DFT results

Zr2TaC2N (I4/mmm); r2SCAN meta-GGA; formation energy from the elements: -1.13 eV atom⁻¹
C$_{10}$H$_{24}$Cu$_{2}$N$_{4}$O$_{8}$ (P-1, No. 2); r²SCAN+D3(BJ) (remark: not the ground state); largest on-site spin moment: 0.639 Bohr magnetons
Cd$_{2}$SrWO$_{6}$ (C2/m, No. 12); AM05; cell volume per atom: 13.9 Å^3/atom
chalcopyrite LiGaTe$_{2}$; r²SCAN+rVV10; formation energy from the elements: -0.72 eV atom⁻¹
rhombohedral Zn$_{2}$GeO$_{4}$, gallium substitutional on germanium ($\mathrm{Ga_{Ge}}$), 1-in-6 replacement; OFR2; total spin magnetic moment of the cell: 1 Bohr magnetons; largest on-site spin moment: 0.223 Bohr magnetons
LaVO$_{4}$ (P4/nbm, No. 125), temperature: 300 K; r2SCAN meta-GGA; 50% quantile of the κ$_{L}$-weighted phonon frequency distribution for a 100 nm grain size: 94 cm^-1; 90% quantile of the κ$_{L}$-weighted phonon frequency distribution for a 100 nm grain size: 358 cm^-1
B8 AlP(10-10) slab, 18.6 Å thick; HSE06 hybrid DFT; theoretical energy gap: 0.00 eV [experiment: bulk AlP (F-43m): band gap 2.52 eV]
Pd$_{6}$In$_{5}$Sn (Cmmm, No. 65), 119Sn Mössbauer spectrum; r2SCAN meta-GGA; tin isomer shift referenced to SnO$_{2}$ or CaSnO$_{3}$: 1.75 mm/s; QS(Sn): 0.03 mm/s
Zr4CoGa12 (Im-3m); r2SCAN meta-GGA; wavelength at the reflectance minimum: 400 nm; dip reflectance: 50 %
Cs$_{2}$CuVS$_{4}$ (Fddd, No. 70); r²SCAN + SOC; band gap E$_{g}$ including spin-orbit coupling (r2SCAN): 1.44 eV
CdMnIn$_{4}$O$_{8}$ (F-43m, No. 216); r²SCAN+U; magnetic moment: 0.00 Bohr magnetons per atom
orthorhombic BaZn$_{2}$As$_{2}$; r2SCAN meta-GGA; valence band edge slope dE_v/dT at room temperature with fixed lattice parameters: -0.01 meV/K; shift of the valence band top due to zero-point vibrations in a fixed cell: 12 meV; VBM renormalization at room temperature without thermal expansion: 7 meV